[r²SCAN+U] Ac3Fe2O9Zn in P-3m1: mean Bader effective charge QB of Zn = 1.40 e, mean Bader effective charge QB of Fe = 1.92 e, mean Bader effective charge QB of Ac = 2.29 e, mean Bader effective charge QB of O = -1.35 e
[r²SCAN+U] CuF6FeFr in P1: mean Bader effective charge QB of Fr = 0.96 e, mean Bader effective charge QB of Cu = 1.45 e, mean Bader effective charge QB of Fe = 2.14 e, mean Bader effective charge QB of F = -0.76 e
[r²SCAN+U] CaFe6Mn2O24Sr7 in Amm2: mean Bader effective charge QB of Sr = 1.63 e, mean Bader effective charge QB of Ca = 1.64 e, mean Bader effective charge QB of Mn = 1.98 e, mean Bader effective charge QB of Fe = 1.97 e, mean Bader effective charge QB of O = -1.20 e
[DFT-r2SCAN] Cu2Ga3Zr in Cmmm: mean Bader effective charge QB of Zr = 1.33 e, mean Bader effective charge QB of Cu = -0.27 e, mean Bader effective charge QB of Ga = -0.27 e
[DFT-r2SCAN] Na2Pt(BO3)2 in R-3: mean Bader effective charge QB of Na = 0.88 e, mean Bader effective charge QB of Pt = 1.71 e, mean Bader effective charge QB of B = 2.41 e, mean Bader effective charge QB of O = -1.38 e
[DFT-r2SCAN] Ni6ZnZr2 in P-3m1: mean Bader effective charge QB of Zr = 1.64 e, mean Bader effective charge QB of Ni = -0.53 e, mean Bader effective charge QB of Zn = -0.10 e
[DFT-r2SCAN] Fe5TaTi6 in Immm: mean Bader effective charge QB of Ti = 1.13 e, mean Bader effective charge QB of Ta = -0.74 e, mean Bader effective charge QB of Fe = -1.21 e
[DFT-r2SCAN] HfNbB2 in Amm2: mean Bader effective charge QB of Hf = 1.49 e, mean Bader effective charge QB of Nb = 0.88 e, mean Bader effective charge QB of B = -1.18 e
[DFT-r2SCAN] La2PtSi3 in Fmmm: mean Bader effective charge QB of La = 1.55 e, mean Bader effective charge QB of Pt = -1.79 e, mean Bader effective charge QB of Si = -0.44 e
[r²SCAN+rVV10] B2S5Tl2 in Cmcm: mean Bader effective charge QB of Tl = 0.63 e, mean Bader effective charge QB of B = 1.77 e, mean Bader effective charge QB of S = -0.96 e
[DFT-r2SCAN] PdRh2Ru in R-3m: mean Bader effective charge QB of Ru = 0.18 e, mean Bader effective charge QB of Rh = -0.05 e, mean Bader effective charge QB of Pd = -0.09 e
[DFT-r2SCAN] BaH7K5 in Cmcm: mean Bader effective charge QB of K = 0.78 e, mean Bader effective charge QB of Ba = 1.45 e, mean Bader effective charge QB of H = -0.77 e